DFT results

| Formula | Symmetry | Method | Result |
|---|---|---|---|
| La₃Zn₄Sn₄ | Immm | r2SCAN | total DOS at the Fermi energy calculated with SOC 0.33 per eV per atom |
| Sr₂RhAuN | P4/mmm | r2SCAN | total DOS at the Fermi energy calculated with SOC 0.39 per eV per atom |
| Tl₂Ra₂Ca₂Cu₃O₁₀ | Imm2 | r2SCAN | total DOS at the Fermi energy calculated with SOC 0.10 per eV per atom |
| FeCoPt2 | Pmm2 | r2SCAN | total DOS at the Fermi energy calculated with SOC 0.47 per eV per atom; cohesion energy calculated with SO coupling 5.12 eV per atom |
| arsenopyrite-type CoSb₂ | - | r2SCAN | total DOS at the Fermi energy calculated with SOC 0.10 per eV per atom |
| Ce₄GePo₃ | I4/mmm | r²SCAN+rVV10 | total DOS at the Fermi energy calculated with SOC 1.12 per eV per atom |
| Ca2PdSn6 | Amm2 | r2SCAN | total DOS at the Fermi energy calculated with SOC 0.38 per eV per atom |
| Co₂Rh₅Ir₃ | C2/m | r2SCAN | total DOS at the Fermi energy calculated with SOC 1.11 per eV per atom; cohesion energy calculated with SO coupling 5.46 eV per atom |
| NbNi9Sb2 | P4/mmm | r2SCAN | total DOS at the Fermi energy calculated with SOC 0.48 per eV per atom |
| La₃IrAg₂ | Cmmm | r2SCAN | total DOS at the Fermi energy calculated with SOC 0.82 per eV per atom |
| Li₆Ir₂Ga | R3̄m | r2SCAN | total DOS at the Fermi energy calculated with SOC 0.34 per eV per atom |
| Zr₂Cr₃Ir | Cmcm | r2SCAN | total DOS at the Fermi energy calculated with SOC 0.74 per eV per atom; cohesion energy calculated with SO coupling 4.94 eV per atom |